First-principles data

r2SCAN+rVV10 and r2SCAN gives disodium hexahydroxoplatinate (#147) a Frohlich constant for electrons of 3.20, an electron polaron binding energy of 204 meV, a hole Fröhlich parameter αh of 4.80, a stabilisation energy of the hole polaron of 311 meV and an average LO phonon energy of 61 meV. r2SCAN+rVV10 and r2SCAN gives Sr5As3F (#140) a Frohlich constant for electrons of 1.12, an electron polaron binding energy of 23 meV, an electron effective mass including polaronic renormalisation of 0.26 mₑ, a hole Fröhlich parameter αh of 1.82, a stabilisation energy of the hole polaron of 38 meV and a hole polaron effective mass of 0.82 mₑ. DFT (r2SCAN) gives KNd(SO4)2 (#2) a Frohlich constant for electrons of 11.6, a hole Fröhlich parameter αh of 15.9 and an average LO phonon energy of 46 meV. r2SCAN+rVV10 and r2SCAN gives BaAgAs (P63/mmc) a Frohlich constant for electrons of 0.265, an electron polaron binding energy of 4.7 meV, an electron effective mass including polaronic renormalisation of 0.049 mₑ, a hole Fröhlich parameter αh of 0.446, a stabilisation energy of the hole polaron of 7.9 meV and a hole polaron effective mass of 0.20 mₑ. DFT (r2SCAN) gives ZnGaON (Pmc21) a Frohlich constant for electrons of 0.591, an electron polaron binding energy of 43 meV, an electron effective mass including polaronic renormalisation of 0.19 mₑ, a hole Fröhlich parameter αh of 1.74, a stabilisation energy of the hole polaron of 128 meV and a hole polaron effective mass of 1.6 mₑ. DFT (r2SCAN) predicts that SrTe3O8 (P42/m) has a Frohlich constant for electrons of 2.36, an electron polaron binding energy of 141 meV, an electron effective mass including polaronic renormalisation of 1.1 mₑ, a hole Fröhlich parameter αh of 3.21 and a stabilisation energy of the hole polaron of 192 meV. r2SCAN+rVV10 and r2SCAN predicts that Zn3InAlSe6 (#146) has a Frohlich constant for electrons of 0.510, an electron polaron binding energy of 14 meV, an electron effective mass including polaronic renormalisation of 0.19 mₑ, a hole Fröhlich parameter αh of 1.29, a stabilisation energy of the hole polaron of 37 meV and an average LO phonon energy of 28 meV. DFT (r2SCAN) predicts that Li2CeP2 (P-3m1) has a Frohlich constant for electrons of 3.14 and an average LO phonon energy of 39 meV. r2SCAN+rVV10 and r2SCAN predicts that BaSrAuSb (F-43m) has a Frohlich constant for electrons of 0.349, an electron polaron binding energy of 5.6 meV, an electron effective mass including polaronic renormalisation of 0.19 mₑ, a hole Fröhlich parameter αh of 0.405 and a stabilisation energy of the hole polaron of 6.5 meV. DFT (r2SCAN) predicts that CsPbPO4 (#62) has a Frohlich constant for electrons of 5.91, a hole Fröhlich parameter αh of 11.7 and an average LO phonon energy of 30 meV. DFT (r2SCAN) gives K2Ge(IO3)6 (#148) a Frohlich constant for electrons of 3.59, an electron polaron binding energy of 168 meV, an electron effective mass including polaronic renormalisation of 2.7 mₑ, a hole Fröhlich parameter αh of 12.0 and an average LO phonon energy of 45 meV. r2SCAN+rVV10 and r2SCAN predicts that ZrP2Se6 (#146) has a Frohlich constant for electrons of 0.849, an electron polaron binding energy of 26 meV and an average LO phonon energy of 31 meV. r2SCAN+rVV10 and r2SCAN gives C2H6KN4O4P (Fdd2) a Frohlich constant for electrons of 11.8 and an average LO phonon energy of 54 meV. DFT (r2SCAN) gives BaAsO3 (#1) a Frohlich constant for electrons of 5.22, an electron polaron binding energy of 219 meV, a hole Fröhlich parameter αh of 10.6 and an average LO phonon energy of 38 meV. r2SCAN+rVV10 and r2SCAN predicts that Y3In3HfSe8 (#166) has a Frohlich constant for electrons of 1.68, an electron polaron binding energy of 34 meV, a hole Fröhlich parameter αh of 1.06, a stabilisation energy of the hole polaron of 22 meV, a hole polaron effective mass of 0.29 mₑ and an average LO phonon energy of 21 meV. r2SCAN+rVV10 and r2SCAN gives TlAgTeO3 (#45) a Frohlich constant for electrons of 2.23, an electron polaron binding energy of 66 meV, an electron effective mass including polaronic renormalisation of 0.97 mₑ and an average LO phonon energy of 29 meV. r2SCAN+rVV10 and r2SCAN predicts that BaSc2Te4 (Pnma) has a Frohlich constant for electrons of 0.891, an electron polaron binding energy of 23 meV, an electron effective mass including polaronic renormalisation of 0.61 mₑ, a hole Fröhlich parameter αh of 0.853, a stabilisation energy of the hole polaron of 23 meV and a hole polaron effective mass of 0.53 mₑ. DFT (r2SCAN) gives magnesium diselenite (#60) a Frohlich constant for electrons of 3.13, an electron polaron binding energy of 197 meV, an electron effective mass including polaronic renormalisation of 2.5 mₑ, a hole Fröhlich parameter αh of 3.38, a stabilisation energy of the hole polaron of 215 meV and a hole polaron effective mass of 3.4 mₑ. r2SCAN+rVV10 and r2SCAN predicts that NbCl4 (C2/m) has a Frohlich constant for electrons of 3.04, an electron polaron binding energy of 87 meV, an electron effective mass including polaronic renormalisation of 5.1 mₑ, a hole Fröhlich parameter αh of 9.41 and an average LO phonon energy of 27 meV. DFT (r2SCAN) predicts that anhydrite-type sodium perchlorate has a Frohlich constant for electrons of 3.86, an electron polaron binding energy of 169 meV, an electron effective mass including polaronic renormalisation of 1.5 mₑ and an average LO phonon energy of 41 meV. DFT (r2SCAN) gives dilithium peroxide (#62) a Frohlich constant for electrons of 4.80, an electron polaron binding energy of 400 meV, a hole Fröhlich parameter αh of 5.05, a stabilisation energy of the hole polaron of 410 meV and an average LO phonon energy of 74 meV. DFT (r2SCAN) gives CaZn2P2 (#164) a Frohlich constant for electrons of 0.595, an electron polaron binding energy of 24 meV, an electron effective mass including polaronic renormalisation of 0.39 mₑ, a hole Fröhlich parameter αh of 0.512, a stabilisation energy of the hole polaron of 21 meV and a hole polaron effective mass of 0.39 mₑ. DFT (r2SCAN) gives paralstonite barium calcium carbonate a Frohlich constant for electrons of 4.34, an electron polaron binding energy of 226 meV, an electron effective mass including polaronic renormalisation of 3.1 mₑ, a hole Fröhlich parameter αh of 8.60 and an average LO phonon energy of 49 meV. DFT (r2SCAN) predicts that SrZn2F6 (#162) has a Frohlich constant for electrons of 4.36, an electron polaron binding energy of 198 meV, an electron effective mass including polaronic renormalisation of 1.6 mₑ, a hole Fröhlich parameter αh of 14.9 and an average LO phonon energy of 43 meV.